Simulation summary

- InCo4Mg in F-43m: DFT (r2SCAN) Im ε_inter at ħω = 0.5 eV 63, Im ε_inter at ħω = 0.75 eV 34, Im ε_inter at ħω = 1 eV 28, Im ε_inter at ħω = 1.25 eV 21, Im ε_inter at ħω = 1.5 eV 20, Im ε_inter at ħω = 2 eV 14